Simulation summary

MACE-MPA-0 (machine-learned potential) predicts that monoclinic Mg2Hg2Zn3S7 (Cm, #8) has a cell volume of 640.2 Å³, a number of formula units Z of 2 and a volume per atom of 22.87 Å³.
r²SCAN gives Ni6SiB (Pmc21) a cell volume (16 atoms) of 160.5 Å³.
MS2 predicts that Sc (Im-3m) has a cell volume V of 50.41 Å³, a number of atoms in the cell of 2 and a volume per atom of 25.20 Å³.
r2SCAN+U predicts that MgMnTc2O6 (R3) has a cell volume V (hexagonal axes, 30 atoms) of 330.3 Å³ and a volume per atom of 11.01 Å³.
GGA-PBE predicts that cubic MgCuSn (F-43m, #216) has a volume of the conventional unit cell (Z = 4) of 243.8 Å³.
r²SCAN predicts that PtPd3Ni4 (I4/mmm) has a unit cell volume (16 atoms) of 207.2 Å³.
r²SCAN gives hexagonal HfNbBe2B2 (P63/mmc, #194) a unit cell volume (12 atoms) of 127.3 Å³.
r²SCAN predicts that orthorhombic MgZr3 (Fmmm, #69) has a volume of the unit cell (16 atoms) of 360.2 Å³.
PBE+D3 gives BaFCl (P4/nmm) a unit-cell volume of 138.3 Å³ and a number of formula units Z of 2.
Hartree-Fock predicts that cubic Ca2ScAuO6 (Fm-3m, #225) has a volume of the conventional unit cell (Z = 4) of 502.1 Å³.
GFN1-xTB (tight binding) gives tetragonal SnGe2C4Si (I-4, #82) a volume of the unit cell (16 atoms) of 195.5 Å³.
r²SCAN gives GaAlP2 (C2/m) a unit cell volume of 331.6 Å³ and a number of formula units Z of 4.
rev-vdW-DF2 predicts that monoclinic La4AsPI4 (C2/m, #12) has a unit cell volume of 723.9 Å³ and a number of atoms in the cell of 20.
LDA predicts that tetragonal Cd3SeTe2 (I-4m2, #119) has a cell volume V of 367.3 Å³, a number of atoms in the cell of 12 and a volume per atom of 30.60 Å³.
GFN1-xTB (tight binding) predicts that diamond cubic tin has a unit cell volume (8 atoms) of 275.5 Å³ and a volume per atom of 34.44 Å³.
vdW-DF3-opt2 gives FeB-type MnB (Pnma) a cell volume of 65.68 Å³ and a number of atoms in the cell of 8.